DFT (r2SCAN) gives ordered Mg0.5Hg0.5SiP2 (space group I-4, no. 82) a maximum Pockels coefficient r_max of 4.00 pm/V, a (n³r)_max of 122 pm/V and a highest n³r normalized by the relative permittivity in the field direction of 9.64 pm/V.
DFT (r2SCAN) predicts that triclinic bikitaite (LiAlSi2O6·H2O) has a maximum Pockels coefficient r_max of 0.76 pm/V, a (n³r)_max of 2.69 pm/V and a highest n³r normalized by the relative permittivity in the field direction of 0.54 pm/V.